Computed values

crystal, space group, theory, result
HfNiGe2Si2, F222, PET-OMat-S (machine-learned potential), volume of the conventional unit cell (24 atoms) 374.4 Å³; volume per atom 15.60 Å³
orthorhombic Mn4ZnAl, Cmmm, PET-OMat-S (machine-learned potential), cell volume 140.2 Å³; number of atoms in the cell 12
MgSn2SSe2, P-3m1, r2SCAN meta-GGA, cell volume V 145.9 Å³; number of formula units Z 1
tetragonal CuMn14S14At, I-4, HSE06 hybrid DFT, conventional cell volume 1357 Å³; number of formula units Z 2
rhombohedral Ti2Ge5C7, R3m, PET-OMat-S (machine-learned potential), unit-cell volume (hexagonal axes) 528.1 Å³; number of atoms in the cell 42
tetragonal Cr8Rh, I4/mmm, DFT (PBEsol), unit cell volume 207.2 Å³; number of atoms in the cell 18
tetragonal Cs2Ba2AsSb, P4mm, HSE06 hybrid DFT, cell volume 298.1 Å³; number of atoms in the cell 6
SrPbAlTaO6, F-43m, MACE-MPA-0 (machine-learned potential), unit cell volume 495.5 Å³; number of atoms in the cell 40
rhombohedral ScZnAlO4, R3m, MACE-MPA-0 (machine-learned potential), cell volume V (hexagonal axes) 243.9 Å³; number of formula units Z 3
monoclinic In4AlAs4Bi, Cm, r2SCAN meta-GGA, unit cell volume 585.0 Å³; number of atoms in the cell 20
wurtzite CdSe, -, DFT (PBEsol), unit cell volume 113.0 Å³; number of formula units Z 2
orthorhombic In2Al2PSbAs2, Cmm2, rSCAN, unit-cell volume 421.0 Å³; number of formula units Z 2; volume per atom 26.31 Å³
tetragonal NaAgCl2, P4/mmm, MACE-MPA-0+D3(BJ) (machine-learned potential), unit cell volume 85.52 Å³; number of formula units Z 1; volume per atom 21.38 Å³
monoclinic Ag2CdSiS2Se2, C2, PET-OMat-S (machine-learned potential), cell volume V 392.2 Å³; number of atoms in the cell 16; volume per atom 24.52 Å³
cubic perovskite CaSnO3, Pm-3m, rigid-ion Morse (force field), unit-cell volume (5 atoms) 64.70 Å³
Cu15Sb4BTe20, I-4, r2SCAN meta-GGA, unit-cell volume 2155 Å³; number of formula units Z 2